SrCaSi [Pnma]
functional: r2SCAN
Fröhlich α (electrons): 0.521
Eb (electron polaron): 15 meV
effective mass of the electron polaron: 0.30 m_0
Fröhlich coupling constant α for holes: 0.890
polaron binding energy for holes: 26 meV
average energy of the polar longitudinal-optic modes: 29 meV

CaCu2GaGe [Imm2]
functional: r2SCAN
mean imaginary part of the interband dielectric function from 800 to 2500 nm: 18

NaErS2 [R-3m], sulfur monovacancy (VS)
functional: DD-RSH-CAM
remark: further charges may be stable; 4f levels left out
(2+/+) CTL above the VBM: 2.48 eV
(2+/+) CTL below the CBM: 1.46 eV
(+/0) CTL above the VBM: 3.24 eV
(+/0) CTL below the CBM: 0.70 eV

La2Rh4GaAs3 [P-4m2]
functional: r2SCAN
shortest Rh–As bond length: 2.45 angstrom
shortest Rh–Ga bond length: 2.49 angstrom
shortest La–Rh bond length: 3.26 angstrom

TaAu [Pmmn]
functional: rMS-RPBEl
near-Fermi-level density of states (DOS, window half-width ≈ 0.2 eV): 0.476 states/eV per atom
Fermi velocity averaged over the Fermi surface: 4.333 10⁵ m/s

Li4Al3Ge3O12Cl sodalite
functional: r2SCAN
mean atoms-in-molecules (AIM) basin volume for Li: 3.5 Å3
mean atoms-in-molecules (AIM) basin volume for Al: 3.5 Å3
mean atoms-in-molecules (AIM) basin volume for Ge: 7.8 Å3
mean atoms-in-molecules (AIM) basin volume for O: 18.4 Å3
mean atoms-in-molecules (AIM) basin volume for Cl: 44.9 Å3

Zr3NiIrPdAl3 [P-6]
functional: r2SCAN
number of 4d electrons per zirconium atom in filled states: 3.0
EF-referenced center of mass of the occupied Zr 4d partial DOS: -2.55 eV
number of 3d electrons per nickel atom in filled states: 8.9
EF-referenced center of mass of the occupied Ni 3d partial DOS: -2.25 eV
number of 5d electrons per iridium atom in filled states: 7.9
EF-referenced center of mass of the occupied Ir 5d partial DOS: -3.43 eV

PtAu2Cu [Cmmm]
functional: PET-OMat-S (machine-learned potential)
heat of formation: 0.0 eV atom⁻¹

GeBiS [C2/m], at the lattice parameters of GeSbS
functional: r2SCAN
near-Fermi-level density of states (DOS, window half-width ≈ 0.2 eV): 0.142 states/eV per atom

C32H36N8O2Tl2 [P-1]
functional: r2SCAN+rVV10
elastic constant C44: 7.9 GPa
elastic constant C55: 5.1 GPa
elastic constant C66: 4.4 GPa
elastic constant C14: -2.0 GPa
elastic constant C15: 0.0 GPa
elastic constant C16: 3.2 GPa

Mg3WO6 [R-3], (11-20) surface plane, terminated by a half-occupied layer of Mg over O, from the bulk band edges
functional: r2SCAN
conduction band minimum below the vacuum level: 2.0 eV

K3SnBi2 [Cmcm]
functional: r2SCAN+rVV10
ρ: 5.53 g/cm^3
energy relative to competing phases: 135 meV per atom
cohesive energy: 2.22 eV atom⁻¹
N(EF): 0.54 per eV per atom

ScAlO3 [R3c]
functional: r2SCAN
ρ: 4.082 g/cm^3
nearest-neighbor distance averaged over all atoms: 1.910 angstrom
unit cell dimension a: 5.068 angstrom
lattice constant c: 13.16 angstrom
⟨d⟩ from the Sc site to its 6 NNs: 2.127 angstrom
measured: ScAlO3 (perovskite, Pnma): density = 4.28 g/cm³

Cd5SeS4 [R3m], F on Se's site
functional: r2SCAN+rVV10 with HSE06 band edges
(+/-) CTL above the VBM: 1.54 eV
(+/-) CTL below the CBM: 0.17 eV

Mg2Cd2Hg2TeS5 [C2], -3% [010] uniaxial strain
functional: HSE06
distance from Cd to its farthest first-shell neighbor: 2.573 angstrom
strain averaged over the two transverse directions: 1.217 %

Sc8FeGa3 [P63mc]
functional: r2SCAN
average Sc Bader charge: 1.29 e
average Fe Bader charge: -3.09 e
average Ga Bader charge: -2.40 e

Ca6In5Bi [Cmmm]
functional: r2SCAN
unscreened plasma energy of the conduction electrons: 4.00 eV
lowest unscreened intraband plasma energy over electric-field directions: 3.52 eV
lowest bulk plasmon energy: 11.25 eV
negative of the ratio of the real to the imaginary part of the permittivity at 633 nm: 0.75
total solar absorptance of an opaque surface: 33 %
luminous transmittance of a 10 nm thick film: 36 %

Ti2RuAl [P4/mmm]
functional: r2SCAN
density of states at the Fermi level: 0.69 per eV per atom

CoIn2Se4 [I-42m]
functional: r2SCAN+rVV10
net spin moment: 0.0 Bohr magnetons per atom

Nb3TeBr7 [P3m1]
functional: LDA
theoretical E_gap: 0.6 eV

Na2In2Te3Se [C2]
functional: r2SCAN+rVV10 shifted to the HSE06 gap
refractive index at 589 nm for light polarized along b: 2.70
principal refractive index at 589 nm (13° from a): 2.72
n (λ = 589 nm, E at 19° to c): 2.73

Ca2ZrWO6 [P21/c]
functional: r2SCAN+U shifted to the HSE06 gap
long-wavelength limit of the optical refractive index n∞: 2.24
optical dielectric constant: 5.01
589 nm refractive index: 2.22
long-wavelength birefringence: 0.049
birefringence Δn at 589 nm: 0.165
photon energy at which the direct absorption coefficient reaches 1 μm⁻¹: 1.62 eV

MnCoAlSi [Pmmm]
functional: r2SCAN
unscreened plasma energy of the conduction electrons: 4.78 eV
lowest unscreened intraband plasma energy over electric-field directions: 4.44 eV
lowest bulk plasmon energy: 22.37 eV
total solar absorptance of an opaque surface: 50 %
luminous transmittance of a 10 nm thick film: 30 %
spectral extent of optical hyperbolicity: 0.00 eV

YZrGa [P4/nmm]
functional: r2SCAN
mean atoms-in-molecules (AIM) basin volume for Y: 18.3 Å3
mean atoms-in-molecules (AIM) basin volume for Zr: 20.6 Å3
mean atoms-in-molecules (AIM) basin volume for Ga: 32.5 Å3